PBEsol run on HfO2 (C2/m, No. 12) (remark: without LO-TO splitting) finished: ω_max(Γ) = 779 cm^-1 [measured: HfO2 (monoclinic, P21/c): highest zone-centre phonon 774 cm⁻¹ (highest Raman-active mode, Raman spectroscopy)]
MACE-MPA-0 (machine-learned potential) run on BaCaAg2Sn2 (Imm2, No. 44) (remark: without LO-TO splitting) finished: ω_max(Γ) = 128 cm^-1
BLYP run on Sr2YLaIr (P4/mmm) (remark: without LO-TO splitting) finished: ω_max(Γ) = 155 cm^-1
r²SCAN run on Zn2TeF8 (C2/m) (remark: has imaginary modes; without LO-TO splitting) finished: ω_max(Γ) = 557 cm^-1